half-Heusler HfRhSb, at 300 K / r²SCAN / ω at 50% κ_ph accumulation (100 nm grains): 95 cm⁻¹ / ω at 90% κ_ph accumulation (100 nm grains): 154 cm⁻¹
GeLiSm in P-62m / r²SCAN+SOC (remark: The undoped crystal's own electrons and holes change the coefficient by 10 μV/K or more up to 10²⁰ per cm³ at 300 K, up to 10²⁰ at 600 K and up to 10²¹ at 900 K, and the second set's often at heavier doping and lower temperature too. Those values, of which some even have their sign reversed, hang on the overlap, and on giving electrons and holes the same relaxation time. r2SCAN can close a real gap. In the DFT code and without spin-orbit coupling, HSE06 gives these bands no gap) / undoped thermopower S at room temperature with relaxation time inversely proportional to the DOS: -75 μV/K / undoped thermopower S at 600 K with relaxation time inversely proportional to the DOS: -60 μV/K / undoped thermopower S at 900 K with relaxation time inversely proportional to the DOS: -50 μV/K